## Al4CuPdY2 in Amm2
r²SCAN results
unit cell volume: 296.3 Å³
number of atoms in the cell: 16

## Zn3MgCsAs3 in Pmm2
r²SCAN results
cell volume V (8 atoms): 192.6 Å³

## BiGeSbO6 in P312
HSE06 results
cell volume V (Z = 1): 114.2 Å³

## Zn2Hg3MgS6 in P3m1
PBE results
volume of the unit cell (12 atoms): 287.5 Å³
volume per atom: 23.95 Å³

## GaAgSTe in Cc
r²SCAN results
unit cell volume: 412.3 Å³
number of atoms in the cell: 16

## SnHfO4 in I41/amd
PBE results
unit-cell volume: 320.3 Å³
number of formula units Z: 4

## AlBeNaP2 in P3m1
HSE06 results
unit-cell volume (Z = 1): 89.75 Å³
volume per atom: 17.95 Å³

## Al3InSb2As2 in R3m
WC results
cell volume V (hexagonal axes): 666.6 Å³
number of formula units Z: 3

## ordered Cd0.5Hg0.5S in P3m1
Stillinger-Weber (force field) results
conventional cell volume (4 atoms): 99.93 Å³

## germanium(IV) oxide in Ima2
PBEsol results
unit cell volume: 460.6 Å³
number of atoms in the cell: 24
volume per atom: 19.19 Å³

## Ba4SeS2Te in Pmmm
r²SCAN results
unit cell volume (8 atoms): 295.3 Å³

## Heusler Pd2MnSb in Fm-3m
PBEsol results
unit cell volume (16 atoms): 258.0 Å³

## TiSn2S6 in P-31m
r²SCAN+D3(BJ) results
unit-cell volume (9 atoms): 197.9 Å³

## V3HfO8 in Pc
r²SCAN+U results
cell volume (24 atoms): 253.7 Å³

## zinc-blende gallium(III) antimonide in F-43m
PBEsol results
volume of the conventional unit cell (8 atoms): 228.5 Å³

## Ga2Mo3VC2 in P3m1
PET-MAD-S 1.6 (machine-learned potential) results
conventional cell volume (8 atoms): 103.3 Å³

## RuKO3 in R-3m
PET-OMat-S (machine-learned potential) results
unit cell volume (hexagonal axes, 30 atoms): 445.6 Å³
volume per atom: 14.85 Å³

## skutterudite Ru4CeAs12
r²SCAN results
unit cell volume: 620.5 Å³
number of atoms in the cell: 34

## CdMgSSe in Pmm2
PET-OMat-S (machine-learned potential) results
volume of the unit cell: 105.6 Å³
number of formula units Z: 1

## Na4BaO3 in R-3
r²SCAN results
cell volume (hexagonal axes): 762.7 Å³
number of atoms in the cell: 48

## SnSc3 in P63/mmc
PBEsol results
unit cell volume (8 atoms): 176.0 Å³
volume per atom: 22.00 Å³

## CdGeN2 in I-42d
r²SCAN+rVV10 results
volume of the unit cell (Z = 4): 207.0 Å³
volume per atom: 12.94 Å³

## W2Ta in Fmmm
LDA results
unit-cell volume: 190.6 Å³
number of atoms in the cell: 12

## BiRbO3 in Pm-3m
r²SCAN+rVV10 results
volume of the conventional unit cell: 75.60 Å³
number of atoms in the cell: 5